Simulation summary

| formula | symmetry | method | result |
|---|---|---|---|
| copper indium tin sulfide CuIn₄SnS₈ | R3m | r2SCAN | absorption cross section per particle volume (C_abs/V) for a small sphere immersed in water, 400 to 700 nm 4.7 μm²/μm³; absorption cross section per particle volume (C_abs/V) for a small sphere immersed in water, 700 to 1350 nm 2.6 μm²/μm³ |
| LiTl(SeO₄)₂ | C2/m | r2SCAN | dNN(Se–O) 1.60 Å; dNN(Li–O) 1.98 Å; dNN(Tl–O) 2.22 Å |